Computed values

formula & space group & functional & remark & result \\
\hline
BaPbCdO2Cl2 & Cm, No. 8 & DFT-HSE06 & - & calculated electronic band gap 3.91 eV \\
cubic HfN (100) grown on perovskite YScO3 (001) & - & r²SCAN+rVV10 & this method failed a lab check: work of separation & ideal work of separation (W_sep) 2.32 J/m^2 \\